DFT results

Crystal, Symmetry, System, Functional, Cubic forces at classical thermal displacements percent of harmonic, Four phonon percent of heat carrying phonons scattering, Tunnelling percent of conductivity
ordered W₀.₇₅Mo₀.₂₅Te₀.₅Se₁.₅, P-6m2, T = 600 K, r2SCAN+rVV10, 18, 5, 0.00
CuAu-ordered Ga2SbAs, P-4m2, at 300 K, r2SCAN+rVV10, 17, 13, 0.00
La₆RhO₁₂, R-3, T = 600 K, r2SCAN, 22, 9, 28
SrGeSeO6, P312, at 300 K, r2SCAN, 11, 4, 2
FeHfSbO₆, P4₂nm, T = 300 K, r2SCAN+U, 13, 3, 4
YSAG (yttrium scandium aluminium garnet), -, T = 300 K, r2SCAN, 14, 3, 20
Ba2Ca(BO3)2, C2/m, at 600 K, r2SCAN, 20, 23, 29
Y₃IrO₆, R-3, T = 600 K, r2SCAN, 22, 8, 15